Calculated properties

r2SCAN predicts that full-Heusler AlFeCo2 has a total spin moment of 5.02 μB/formula unit.
r2SCAN+rVV10 gives monoclinic TlRbBr3 [C2, no. 5] a total spin moment of 0.00 μB/formula unit.
r2SCAN+D4 predicts that hexagonal MoPTe [P63/mmc, no. 194] has a total spin moment of 0.00 μB/formula unit.
PBE predicts that Rb2HfF6 [P-3m1] has a total spin moment of 0.00 μB/formula unit.